Simulation summary

According to r2SCAN meta-GGA, PbK$_2$F$_6$ [P-3m1, #164] has a net magnetic moment μ of 0.00 Bohr magnetons per atom.
According to r2SCAN meta-GGA, Ga$_6$Cu$_2$Nd [P4/mmm, #123] (remark: 4f moments left out) has a net magnetic moment μ of 0.00 Bohr magnetons per atom.
According to DFT (PBE), KH$_4$F$_5$ [I-42m, #121] has a net magnetic moment μ of 0.00 Bohr magnetons per atom.
According to r2SCAN meta-GGA, Th$_2$FeLaN$_5$ [I4/mcm, #140] (remark: the magnetic order is undecided) has a net magnetic moment μ of 0.00 Bohr magnetons per atom.